First-principles data

We ran SG4 on the (001) surface of TaPt8 (I4/mmm) (7.8 Å film) and found that its work function is 5.22 eV.
When PdMnO₄ (C2/m, no. 12) is calculated with r2SCAN+D3(BJ) (remark: doubtful), the mean electron mass is 0.97 m_e.
When crystalline TiZrN2 on amorphous ZrO2 is calculated with r2SCAN with HSE06 band edges (remark: a learned potential made the glass; doubtful), the hole barrier is 4.338 eV.
We ran HSE06 with spin–orbit coupling on holes in Ba3GeO5 (I4/mcm) and found that its Seebeck coefficient at 300 K (doping 1e+18 per cm³) is 728 μV/K, its Seebeck coefficient at 300 K (doping 1e+19 per cm³) is 530 μV/K, its Seebeck coefficient at 300 K (doping 1e+20 per cm³) is 335 μV/K and its Seebeck coefficient at 300 K (doping 1e+21 per cm³) is 152 μV/K.
We ran r2SCAN on half-Heusler CdLiSb and found that its density is 5.36 g/cm³, its energy above competing phases is -47 meV/atom and its cohesive energy is 2.21 eV/atom.
We ran r2SCAN with HSE06 band edges on Mn on Al's site in defect chalcopyrite HgAl2Se4 (I-4) (site 2c at 0 0.5 0.25) (remark: further charges may be stable) and found that its zero phonon line (electron capture at charge 0) is 1.47 eV, its relaxation energy (electron capture at charge 0) is 0.28 eV, its mean phonon energy (electron capture at charge 0) is 28 meV and its emission peak if radiative (electron capture at charge 0) is 1.18 eV.
We ran r2SCAN on RhYC₂ (Amm2, no. 38) (+1% uniaxial strain along [010]) and found that its lattice constant a is 3.515 Å, its lattice constant b is 4.712 Å, its lattice constant c is 6.454 Å, its density is 6.704 g/cm³, its mean distance to the nearest neighbour is 1.870 Å and its shortest distance from Rh to its first shell of neighbours is 2.070 Å.
When Pd₁₅Pt (P6̄m2, no. 187) is calculated with r2SCAN, the density of states within about 0.4 eV of the Fermi level is 1.851 states/eV per atom.
When ZrCs₂Se₃ (Cmcm, no. 63) is calculated with HSE06, the lowest optical phonon at the zone centre (negative if imaginary) is 23.56 cm⁻¹.
We ran r2SCAN on AgBa₂O₂Cl₂ (I4/mmm, no. 139) and found that its electrons per atom (filled shells, Cl 3p) is 5.7 and its band centre from the Fermi level (filled shells, Cl 3p) is -3.46 eV.
When a (101) slab of Gd₂OSe₂ (Pnma, no. 62) (top layer Se (out of GdSe₂), then GdSe (out of GdSe₂) and GdSe) is calculated with r2SCAN, the filled surface states above valence top is 0.51 eV, the empty surface states below conduction bottom is 0.10 eV and the tensile surface stress averaged over directions is 0.0 N/m.
When a ZrSSe/GaTe heterobilayer is calculated with r2SCAN+rVV10 with HSE06 band edges, the electron barrier from the lower sheet into the upper is -1.314 eV.
When AcAg4Cd2 (I4/mmm) is calculated with r2SCAN, the width of hyperbolic range is 0.00 eV and the mean interband ε2 from 800 to 2500 nm is 38.
We ran vdW-DF-cx on ordered Si₀.₅Sn₀.₅ (P6₃mc, no. 186) and found that its lowest optical phonon at the zone centre (negative if imaginary) is 43.86 cm⁻¹.
When a statistically disordered mixed crystal of Sn₀.₂₃₈Ge₀.₇₆₂O₂ (P4₂/mnm, no. 136) is calculated with r2SCAN, the energy of formation is -1.79 eV/atom.
We ran r2SCAN+rVV10 on Na2CuSnSe4 (I-4) and found that its electron density of states mass is 2.4 m_e, its effective density of conduction states at 300 K is 9.2e+19 per cm³, its distance to the next conduction band of its spin is 1.76 eV, its distance to the conduction bottom of the other spin is 1.35 eV, its hole mass is 1.0 m_e and its hole density of states mass is 0.83 m_e.
We ran HSE06 on ZnCs₂OF₂ (Cmcm, no. 63) and found that its calculated least direct gap is 3.71 eV and its calculated band gap with spin-orbit coupling is 3.71 eV.
We ran LDA on TlAlSc₂ (Fm3̄m, no. 225) and found that its lowest optical phonon at the zone centre (negative if imaginary) is 145.1 cm⁻¹.
When Ba2La3Si3O12F (P63/m) (at 600 K) is calculated with r2SCAN, the lattice thermal conductivity is 1.5 W/(m K), the isotopically pure lattice thermal conductivity is 1.6 W/(m K), the lattice thermal conductivity in 100 nm grains is 1.3 W/(m K), the lattice thermal diffusivity is 0.62 mm²/s, the isochoric heat capacity is 2.50 MJ/(m³ K) and the heat capacity weighted anharmonic linewidth percent of frequency is 5.4.
When SrNbP₂O₈ (C2/m, no. 12) is calculated with r2SCAN, the mean Bader charge (Sr) is 1.73 e, the mean Bader charge (Nb) is 2.62 e, the mean Bader charge (P) is 3.88 e and the mean Bader charge (O) is -1.51 e.
We ran r2SCAN on TaLaBa₂O₆ (P2₁/c, no. 14) and found that its highest polar longitudinal frequency is 659 cm-1.
When SnHgCuAgTe₄ (I4̄, no. 82) is calculated with HSE06, the volume is 32.1 Å³/atom.
We ran r2SCAN on K₂Al₂O₇H₆ (Aea2, no. 41) and found that its energy above hull is 0.0 meV/atom, its cohesive energy is 4.43 eV/atom and its density is 2.19 g/cm³. In the lab, K2Al2O7H6 (orthorhombic) shows a density of 2.13 g/cm³.
When V_O in Mo₃BaO₁₀ (P2₁/c, no. 14) (site 4e at 0.11 0.61 0.66) is calculated with r2SCAN with HSE06 band edges (remark: further charges may be stable), the unpaired electrons (charge +2) is 0.00 and the unpaired electrons (charge +1) is 1.
When AgZn2AlS4 (I-42m) is calculated with r2SCAN (remark: signs depend on the cell's orientation), the Pockels coefficient (r41) is 1.78 pm/V and the Pockels coefficient (r63) is 1.64 pm/V.
We ran HSE06 on Si_B in CaAl₂O₇B₂ (R3̄c, no. 167) and found that its transition level above valence band (+1/0) is 3.24 eV, its transition level below conduction band (+1/0) is 3.34 eV, its transition level above valence band (0/-1) is 4.79 eV and its transition level below conduction band (0/-1) is 1.80 eV.
When a nearest-neighbor In_Ge–In_Ge pair in diamond-cubic Ge is calculated with HSE06, the transition level above valence band (0/-1) is 0.27 eV, the transition level below conduction band (0/-1) is 0.48 eV, the transition level above valence band (-1/-2) is 0.56 eV and the transition level below conduction band (-1/-2) is 0.18 eV.
We ran r2SCAN on Bi₂InMg₉ (P4/mmm, no. 123) and found that its elastic constant (C11) is 70.2 GPa, its elastic constant (C12) is 30.4 GPa, its elastic constant (C13) is 29.9 GPa, its elastic constant (C33) is 72.5 GPa, its elastic constant (C44) is 19.4 GPa and its elastic constant (C66) is 23.7 GPa.
We ran r2SCAN on Ta3VMo (C2/m) and found that its energy of formation is -0.09 eV/atom.
When AlZrSc₂N (P4/mmm, no. 123) is calculated with r2SCAN, the electrons per atom (filled shells, N 2p) is 4.2 and the band centre from the Fermi level (filled shells, N 2p) is -4.79 eV.
We ran r2SCAN+U+rVV10 on Cu₂AgK₂Cl₆ (C2/m, no. 12) and found that its states at the Fermi level per eV per atom of its element (Ag 4d) is 0.56, its states at the Fermi level per eV per atom of its element (Cu 3d) is 0.31 and its states at the Fermi level per eV per atom of its element (Cl 3p) is 0.22.
When CoPd3Zn4 (P4/mmm) is calculated with r2SCAN, the energy of formation is -0.42 eV/atom.